## La₂MgIr₄P₃ [P4̄m2, No. 115]
r2SCAN results
energy above hull: 73 meV/atom
cohesive energy: 5.82 eV/atom
states at Fermi level: 0.33 per eV per atom
unenhanced Sommerfeld coefficient: 7.8 mJ/(mol K²)
density: 11.04 g/cm³
formation energy with spin-orbit coupling: -0.983 eV/atom

## BiMnSbO6 [P-31c]
r2SCAN+U results
isochoric heat capacity (50 K): 28.8 J/(mol K)
isochoric heat capacity (100 K): 66.6 J/(mol K)
isochoric heat capacity (200 K): 130.5 J/(mol K)
isochoric heat capacity (298 K): 167.4 J/(mol K)
isochoric heat capacity (600 K): 207.0 J/(mol K)
isochoric heat capacity (1000 K): 217.8 J/(mol K)

## Ti2VAl [P4/mmm]
r2SCAN results
energy above hull: 31 meV/atom
cohesive energy: 4.67 eV/atom
states at Fermi level: 0.99 per eV per atom
unenhanced Sommerfeld coefficient: 9.32 mJ/(mol K²)
density: 4.53 g/cm³

## La₄Zr₃O₁₂ [P1̄, No. 2]
r2SCAN results
vibrational entropy (50 K): 27 J/(mol K)
vibrational entropy (100 K): 103 J/(mol K)
vibrational entropy (200 K): 272 J/(mol K)
vibrational entropy (298 K): 412 J/(mol K)
vibrational entropy (600 K): 707 J/(mol K)
vibrational entropy (1000 K): 940 J/(mol K)

## Cr3FeCo4 [I4/mmm], +3% biaxial strain in the (001) plane
PBEsol+DMFT results
electronic heat capacity coefficient γ: 49.824 mJ/(mol K²)

## ordered HfSe₁.₅S₀.₅ [Pmn2₁, No. 31]
r2SCAN+rVV10 results
vibrational entropy (50 K): 14.1 J/(mol K)
vibrational entropy (100 K): 39.3 J/(mol K)
vibrational entropy (200 K): 79.8 J/(mol K)
vibrational entropy (298 K): 107.4 J/(mol K)
vibrational entropy (600 K): 158.1 J/(mol K)
vibrational entropy (1000 K): 195.9 J/(mol K)

## MgCuP [Pnma]
r2SCAN results
isochoric heat capacity (50 K): 15.6 J/(mol K)
isochoric heat capacity (100 K): 39.9 J/(mol K)
isochoric heat capacity (200 K): 61.5 J/(mol K)
isochoric heat capacity (298 K): 68.4 J/(mol K)
isochoric heat capacity (600 K): 73.2 J/(mol K)
isochoric heat capacity (1000 K): 74.1 J/(mol K)

## Ta₄BC₂ [Cmcm, No. 63]
r2SCAN results
energy above hull: 74 meV/atom
cohesive energy: 8.29 eV/atom
states at Fermi level: 0.33 per eV per atom
unenhanced Sommerfeld coefficient: 5.39 mJ/(mol K²)
density: 14.5 g/cm³
formation energy with spin-orbit coupling: -0.692 eV/atom

## BaCeMnN₄ [P2₁/m, No. 11]
r2SCAN results
energy above hull: 93 meV/atom
cohesive energy: 5.01 eV/atom
states at Fermi level: 0.29 per eV per atom
unenhanced Sommerfeld coefficient: 4.76 mJ/(mol K²)
density: 5.68 g/cm³

## WFe₂Ni [P4/mmm, No. 123], at 5 gigapascals
PBEsol+DMFT results
electronic heat capacity coefficient γ: 20.160 mJ/(mol K²)

## BaCm(PO₄)₂ [C2/c, No. 15]
r2SCAN results
energy above hull: 75 meV/atom
cohesive energy: 5.83 eV/atom
states at Fermi level: 0.44 per eV per atom
unenhanced Sommerfeld coefficient: 1.25 ×10⁻⁴ k_B/K per atom
density: 6.02 g/cm³
net moment: 6 μB per formula unit

## Y6MnBi2 [P-62m]
r2SCAN+rVV10 results
energy above hull: 0.0 meV/atom
cohesive energy: 4.44 eV/atom
states at Fermi level: 0.30 per eV per atom
unenhanced Sommerfeld coefficient: 6.39 mJ/(mol K²)
density: 6.44 g/cm³
formation energy with spin-orbit coupling: -0.572 eV/atom